DFT results

Within r2SCAN+rVV10, the K-Cd-Bi compound K<sub>3</sub>Cd<sub>2</sub>Bi<sub>3</sub> (space group Cmcm) is found to have a unit cell volume of 1093 Å³, a number of formula units Z of 4 and a volume per atom of 34.15 Å³.
NaSbTe<sub>2</sub> (space group C2/c) was studied in r2SCAN, where its unit cell volume (16 atoms) equals 534.4 Å³.
Within r2SCAN+rVV10, TlBa<sub>6</sub>Ru<sub>4</sub>NbO<sub>18</sub> (space group P-3m1) is found to have a unit cell volume (Z = 1) of 447.9 Å³.
Within r2SCAN, platinum boride (Pt<sub>3</sub>B) (space group P222<sub>1</sub>) is found to have a unit cell volume of 110.2 Å³ and a number of atoms in the cell of 8.